First-principles data

crystal & symmetry & case & functional & remark & result & lab value \\
\hline
KAg2SbS3 & P-1 & - & HSEsol & - & theoretical minimum direct band gap 2.54 eV & - \\
Zr6PtPd(100) slab & I4/mmm & thickness t = 11.7 Å & DFT-r2SCAN & - & surface energy σ 1.67 J/m^2 & - \\
Sc5IrAl4 & P4/mmm & - & DFT-r2SCAN & - & unscreened plasma frequency 3.43 eV; rms band velocity at the Fermi level 4.71 ×10⁵ m/s; ρ0 × λ 20.8 ×10⁻¹⁶ Ω m²; lowest Drude plasma frequency 2.48 eV; maximum plasma frequency 3.82 eV; ρλ along the most favorable axis 17.3 ×10⁻¹⁶ Ω m² & - \\
KTbO2 & R-3m & - & DFT-r2SCAN & - & electron DOS mass mde 1.5 m_0; effective density of states in the conduction band at room temperature 4.6e+19 per cm³; energy offset of the second conduction band from the first 2.48 eV; mh* 2.1 m_0; hole DOS mass mdh 4.2 m_0; hole effective density of states (Nv) at room temperature 2.2e+20 per cm³ & - \\
RhCuAuZn & Pmmm & - & DFT-r2SCAN & - & ħω_p (intraband, unscreened) 5.35 eV; minimum principal-axis bare plasma energy ħω_p,min 5.09 eV; plasmonic FOM (−Re ε/Im ε) at 633 nm 0.18; solar energy absorption of an opaque layer 40 %; visible light transmittance of a 10 nm film 26 %; energy width ΔE of the hyperbolic window 0.00 eV & - \\
RhAgCu2 & Pmm2 & - & DFT-r2SCAN & - & bulk resistivity at room temperature 12.8 μΩ-cm & - \\
CuAlBr3Cl & P1 & - & r2SCAN+rVV10 & - & hole effective mass along a direction 4° from [110] 6.6 m_0; hole effective mass along a direction 3° from [1−10] 17 m_0; hole effective mass mh* at 3° from the (001) normal 35 m_0 & - \\
Ca4CuGa3 & Pmm2 & - & DFT-r2SCAN & - & energy width ΔE of the hyperbolic window 0.00 eV; ⟨ε2^inter⟩ (800–2500 nm) 29 & - \\
ordered In0.5Al0.5P0.75As0.25 & R3m & biaxially strained by +3% in the (0001) plane & DFT-HSE06 & without LO-TO splitting & highest optical phonon frequency at Γ 437 cm^-1 & - \\
BaCaZrSnO6 & F-43m & - & DFT-r2SCAN & - & hull distance 93 meV per atom; crystal binding energy relative to isolated atoms 5.97 eV atom⁻¹; density ρ 5.75 g/cm^3; E_form (SOC) -2.959 eV atom⁻¹ & - \\
rutile SnO2 & P42/mnm & N on O's site & PBE0 & N_O(+4) may not be converged; the host may rearrange around N_O(+4) & metastable (4+/3+) level relative to the valence band maximum 1.41 eV & - \\
CuZnPdO4 & Imma & - & r2SCAN+U & - & average copper spin moment with its induced spin polarisation included 1 μ_B & - \\
Ba3Al2P4 & C2/c & mobile electrons & HSE06 + SOC & - & Seebeck coefficient at 600 K and a carrier concentration of 1e+18 cm⁻³ -646 μV/K; Seebeck coefficient at 600 K and a carrier concentration of 1e+19 cm⁻³ -448 μV/K; Seebeck coefficient at 600 K and a carrier concentration of 1e+20 cm⁻³ -254 μV/K; Seebeck coefficient at 600 K and a carrier concentration of 1e+21 cm⁻³ -88 μV/K & - \\
SiSeS & Ima2 & mobile electrons & HSE06 + SOC & - & Seebeck coefficient at 600 K and a carrier concentration of 1e+18 cm⁻³ -587 μV/K; Seebeck coefficient at 600 K and a carrier concentration of 1e+19 cm⁻³ -389 μV/K; Seebeck coefficient at 600 K and a carrier concentration of 1e+20 cm⁻³ -199 μV/K; Seebeck coefficient at 600 K and a carrier concentration of 1e+21 cm⁻³ -66 μV/K & - \\
BSe & - & 2D sheet, parallel-stacked bilayer, Se on top of B & DFT (LDA) & - & bilayer binding energy 0.116 J/m^2 & - \\
Ag2Au6InSb & C2 & - & OFR2 & doubtful: it includes the strain energy of another functional's geometry & formation energy from the elements -0.05 eV atom⁻¹ & - \\
Cs2NaSmCl6 & Fm-3m & - & r2SCAN+rVV10 & - & shear elastic modulus 13.5 GPa; Young's modulus 34.1 GPa; Poisson coefficient 0.26; density ρ 3.49 g/cm^3; bulk modulus under hydrostatic loading 24.0 GPa; universal anisotropy 0.52 & - \\
MgAl2SnO6 & R3 & - & DFT-r2SCAN & - & bulk modulus 203 GPa & - \\
ordered Ga0.625Al0.375P & Amm2 & uniaxial strain ε = -1% along [001] & DFT-r2SCAN & - & strain energy per atom 0.674 meV per atom; uniaxial stress (tension positive) -1.000 GPa & - \\
RbZn(HSeO3)2Cl & P2/c & substitutional sulfur impurity at the chlorine site (S_Cl) & r2SCAN with HSE06 band edges & - & ZPL of the conduction-band-to-defect transition (initial charge state 0) 3.08 eV; structural relaxation energy after a defect of charge 0 captures an electron 0.65 eV; average phonon energy for electron capture in charge state 0 74 meV; configuration-coordinate crossing-point barrier for electron capture by the 0 charge state 2.27 eV; Eem (radiative e⁻ capture, initial charge 0) 2.43 eV; emission FWHM at room temperature for electron capture in charge state 0 0.55 eV & - \\
Cs2NaC6N9 & P63/m & - & DFT-r2SCAN & - & maximum phonon frequency 2314 cm^-1; highest longitudinal-optic mode frequency at the Brillouin zone centre 2314 cm^-1; mean vibrational frequency 572 cm^-1; Debye temperature from the first moment of the phonon density of states 1098 K; width of the widest forbidden frequency range between phonon bands 794 cm^-1; phonon zero-point energy EZP 106.5 meV per atom & - \\
Ca4Al2Si2O11 & C2 & substitutional phosphorus impurity at the silicon site (P_Si) & DFT-HSE06 & - & (+/-) level relative to the valence band maximum 4.88 eV; (+/-) level's depth below the conduction band minimum 1.69 eV; (-/3-) level relative to the valence band maximum 5.25 eV; (-/3-) level's depth below the conduction band minimum 1.32 eV & - \\
tetragonal LaC2 & I4/mmm & - & DFT (LDA) & - & formation energy from the elements -0.10 eV atom⁻¹ & formation enthalpy -17 kcal/mol (298 K) \\
ordered GaSe0.625S0.375 & P3m1 & biaxially strained by +2% in the (0001) plane & PET-MAD-S 1.6+D3(BJ) (machine-learned potential) & - & strain energy per atom 7.224 meV per atom; average of the two in-plane principal stresses (tension taken as positive) 2.389 GPa & - \\